[DFT (r2SCAN)] tetragonal Fe4GeNi2Si (P-4m2): site-resolved magnetic moment (Ni) = 0.56 μ_B
[r2SCAN+U+rVV10] monoclinic I6InTiV (C2): site-resolved magnetic moment (Ti) = 1.02 μ_B, site-resolved magnetic moment (V) = 2.67 μ_B
[r2SCAN+U] monoclinic CuLi4Mn3O16P4 (Pm): site-resolved magnetic moment (Cu) = -0.70 μ_B
[r2SCAN+rVV10] rhombohedral Mn2Se3 (R-3m): site-resolved magnetic moment (Mn) = 3.92 μ_B